[r2SCAN] Ti5Si4 (P41212), Si and Ti on each other's sites, charge: 0 (remark: ends as another defect, in which an exchanged atom lies far from the site that it was given): energy to exchange two nearby atoms = 3.69 eV
[r2SCAN] willemite (zinc orthosilicate), Si_Zn–Zn_Si double antisite, charge: 0: energy to exchange two nearby atoms = 2.99 eV
[r2SCAN] titanium vanadium carbide Ti₅VC₆ (C2/m, monoclinic), paired Ti-on-V and V-on-Ti antisites, charge: 0: energy to exchange two nearby atoms = 0.03 eV
[r2SCAN] rhodium sulphate (Rh₂(SO₄)₃) (R3̄, rhombohedral), O_S–S_O double antisite, charge: 0 (remark: ends as another defect, in which an exchanged atom lies far from the site that it was given): energy to exchange two nearby atoms = 7.18 eV